PbSi3CGe3 (space group Amm2) | HSE06 hybrid DFT | unit-cell volume: 304.6 Å³ | number of atoms in the cell: 16